Calculated properties

Within r²SCAN, Ti$_{3}$InB (Pm$\bar{3}$m) is found to have a PDOS(E$_{F}$) of titanium 3d orbitals per eV per atom of Ti of 0.45, a PDOS(E$_{F}$) of indium 5s orbitals per eV per atom of In of 0.00, a PDOS(E$_{F}$) of indium 5p orbitals per eV per atom of In of 0.007 and a PDOS(E$_{F}$) of boron 2p orbitals per eV per atom of B of 0.029. Na$_{4}$EuSi$_{2}$Se$_{6}$ (C2) was studied in r²SCAN+rVV10, where its E above hull equals 0.0 meV per atom, its atomisation energy per atom equals 3.78 eV atom⁻¹ and its volumetric mass density equals 4.01 g/cm3. Experimentally, Na4EuSi2Se6 (monoclinic) has a density of 3.908 g/cm³ (single crystal, calculated from X-ray cell). Within r²SCAN+rVV10, the Ba–Sb exchange defect in hexagonal antiperovskite Ba$_{3}$SbN (charge: 0) is found to have an energy cost of swapping two nearby atoms of 6.30 eV. Within r²SCAN, La$_{2}$Ni$_{4}$AgAs$_{3}$ (P$\bar{4}$m2) is found to have an average volume per atom of 17.3 Å³/atom. MnNi$_{5}$Te (P4/mmm) was studied in r²SCAN (remark: metallic, and in good metals electrons carry most of the heat), where its bulk/shear modulus ratio equals 2.18, its P-wave velocity V$_{P}$ equals 5.13 km s⁻¹, its transverse acoustic velocity equals 2.74 km s⁻¹, its average sound speed v$_{avg}$ equals 3.06 km s⁻¹, its Θ$_{D}$ equals 385 K and its minimum lattice thermal conductivity equals 1.1 W/mK. The sulfur vacancy (VS) in chalcopyrite CuBS$_{2}$ was studied in r²SCAN with HSE06 band edges (remark: further charges may be stable), where its no. of unpaired e⁻ (charge +2) equals 0.00, its no. of unpaired e⁻ (charge 0) equals 0.00, its no. of unpaired e⁻ (charge -1) equals 1 and its no. of unpaired e⁻ (charge -2) equals 0.00. Y$_{2}$Zr$_{4}$Ga$_{3}$N$_{3}$ (C2/c) was studied in r²SCAN, where its Ga 4p orbital occupancy per atom equals 2.3, its E$_{F}$-referenced center of mass of the occupied Ga 4p partial DOS equals -2.60 eV, its N 2p orbital occupancy per atom equals 4.0 and its E$_{F}$-referenced center of mass of the occupied N 2p partial DOS equals -4.89 eV. Li$_{6}$BeZrF$_{12}$ (I4$_{1}$/amd) was studied in r²SCAN, where its DOS effective mass m$_{d}$* of the conduction band equals 33 m0, its effective density of states at the conduction band edge at 300 K equals 4.7e+21 per cm³, its splitting between the lowest and second-lowest conduction bands equals 0.00 eV, its effective mass of holes equals 16 m0, its hole DOS mass m$_{dh}$ equals 20 m0 and its hole effective density of states (Nv) at 300 K equals 2.3e+21 per cm³. Within r²SCAN, MgNi$_{2}$ (P6$_{3}$/mmc) is found to have a ρλ along the worst axis of 13.8 ×10⁻¹⁶ Ω m² and a current spin polarization of 47 %. Tl3Mg2PaS6 (C2/m) was studied in r²SCAN, where its average volume per atom equals 24.3 Å³/atom. Holes in C2H9NO6P2 (P-1) was studied in HSE06 + SOC, where its largest ratio of power factor to scattering time at 300 K equals 9.2 ×10¹⁰ W/(m K² s) and its largest ratio of power factor to scattering time at 600 K equals 15 ×10¹⁰ W/(m K² s). Within SCAN+rVV10, Pb substituting for Ti (site 1 of 2) in Ti6NbMoC4 (R3m) (1 in 12) (remark: doubtful: it includes the strain energy of another functional's geometry) is found to have a ΔE$_{sub}$ of 3.43 eV. Within r²SCAN, Ca$_{8}$Cu$_{2}$Ga (Cm) is found to have a heat of formation of -0.06 eV atom⁻¹. Within r²SCAN, Ba$_{3}$Ag (Immm) is found to have a daylight transmittance of a 10 nm film of 48 %, a width of the hyperbolic frequency range of 0.00 eV and an average interband contribution to Im(ε) in the 800–2500 nm range of 24. Within r²SCAN+rVV10 shifted to the HSE06 gap, Sr$_{2}$SnSe$_{3}$ (Immm) is found to have a n(0) of 2.84, an electronic dielectric constant of 8.09, a refractive index at a wavelength of 589 nm of 4.14, a birefringence Δn at long wavelengths of 0.569, an optical anisotropy Δn (589 nm) of 3.321 and a direct optical absorption onset E$_{onset}$ at 1 μm⁻¹ of 1.94 eV. Within r²SCAN, Y6N5 (C2/m) is found to have a wavelength of the reflectance dip of 630 nm and a reflectivity at the dip of 18 %. Within r²SCAN, Mn$_{3}$GaVSe$_{8}$ (R3m) is found to have an average vibrational frequency of the manganese atoms of 185 cm-1, an average vibrational frequency of the gallium atoms of 163 cm-1, an average vibrational frequency of the vanadium atoms of 167 cm-1 and an average vibrational frequency of the selenium atoms of 133 cm-1. Within r²SCAN, ZrCo (Pnma) is found to have an average QTAIM atomic volume of Zr of 14.6 Å3 and an average QTAIM atomic volume of Co of 18.0 Å3. Within r²SCAN+U, SrZnNi(PO4)2 (P-1) is found to have a hole mass m$_{h}$ at 9° off the b-axis of 6.4 m0, an effective mass of holes at 34° to the c-axis of 19 m0 and a valence-band hole effective mass at an angle of 18° to the reciprocal axis a* of 34 m0. Y$_{10}$Ga$_{3}$Sb$_{3}$ (P$\bar{6}$2m) was studied in r²SCAN, where its shear modulus equals 46.1 GPa, its tensile modulus equals 112 GPa, its Poisson ratio (ν) equals 0.22, its volumetric mass density equals 5.61 g/cm3, its bulk modulus of elasticity equals 65.4 GPa and its elastic anisotropy index Aᵁ equals 0.09. Within r²SCAN+rVV10 with HSE06 band edges, the antimony vacancy (VSb) in BiSb$_{3}$Te$_{6}$ (R$\bar{3}$m) (growth conditions most conducive to defect formation) is found to have an E$_{form}$ (E$_{F}$ at midgap) of 0.16 eV. Si on N's site in BeCN2 (I-42d) was studied in r²SCAN with HSE06 band edges, where its (+3/+2) CTL above the VBM equals 2.10 eV, its (+3/+2) CTL below the CBM equals 3.70 eV, its (0/-1) CTL above the VBM equals 3.92 eV and its (0/-1) CTL below the CBM equals 1.89 eV. Ni$_{6}$Cu$_{5}$In (P2/m) was studied in r²SCAN, where its PDOS(E$_{F}$) of nickel 3d orbitals per eV per atom of Ni equals 0.91, its PDOS(E$_{F}$) of copper 3d orbitals per eV per atom of Cu equals 0.21, its PDOS(E$_{F}$) of indium 5s orbitals per eV per atom of In equals 0.096 and its PDOS(E$_{F}$) of indium 5p orbitals per eV per atom of In equals 0.20. ScHfZn$_{4}$ (Pmmm) was studied in r²SCAN, where its Im ε$_{inter}$ at ħω = 3 eV equals 9.5 and its Im ε$_{inter}$ at ħω = 5 eV equals 10. Within WC, KInF$_{3}$ (R3) is found to have a heat of formation of -2.57 eV atom⁻¹. alpha-SrAl$_{2}$O$_{4}$ was studied in r²SCAN, where its CBM shift per unit temperature at 300 K excluding lattice expansion equals -0.38 meV/K, its ZPR_c at fixed lattice constants equals -201 meV and its CBM renormalization at 300 K without thermal expansion equals -268 meV. Within HSE06, the (0001) surface of La2OSeF2 (R-3m) (ending in F over F and La, from the bulk band edges) is found to have a surface ionization energy of 5.41 eV. Within r²SCAN, CoNiPd$_{2}$As$_{2}$ (Ibam) is found to have a ρλ along the worst axis of 32.3 ×10⁻¹⁶ Ω m². A (100) slab of Ta$_{2}$Ge (Pnma) (top layer Ta, then Ta and, on the other side, top layer Ta, then 2 Ge) was studied in r²SCAN, where its average surface energy of the two slab faces equals 2.75 J m⁻² and its mean direction-averaged surface stress (tensile positive) equals 2.1 N/m. Y$_{8}$C$_{3}$Se$_{4}$S (R$\bar{3}$m) was studied in r²SCAN, where its C$_{11}$ equals 190 GPa, its C$_{12}$ equals 48.6 GPa, its C$_{13}$ equals 58.2 GPa, its C$_{33}$ equals 181 GPa, its C$_{44}$ equals 76.5 GPa and its C$_{14}$ equals -16.5 GPa. A (001) slab of SrYScTe$_{4}$ (P2/m) (top layer half a plane of Sr, then 2 Te) was studied in r²SCAN+rVV10, where its outward relaxation of surface Sr atoms relative to the slab center equals -0.41 Å. CrCu$_{3}$Au$_{12}$ (P4/mmm) was studied in r²SCAN, where its avg. Bader charge (Cr) equals 1.00 e, its avg. Bader charge (Cu) equals 0.42 e and its avg. Bader charge (Au) equals -0.19 e.